First-principles data

Task: estimate the HSE06 result for the (110) surface of MgV2Rh3 in P4/mmm (8.0 Å film).
Answer: computed band gap 0.0 eV

Q: What does HSE06 give for MgRu2Zn in P4mm?
A: The computed band gap is 0.0 eV.

Q: What does r2SCAN give for PtCdS₃ in R3̄, rhombohedral?
A: The computed band gap is 1.2 eV.

Task: estimate the r²SCAN+rVV10 result for Mn₂BeO₃ in Imm2, orthorhombic (remark: not the ground state).
Answer: computed band gap 0.3 eV